N12 gives Cu2GeHgSeTe3 (space group Cm) an E_form of -0.13 eV atom⁻¹.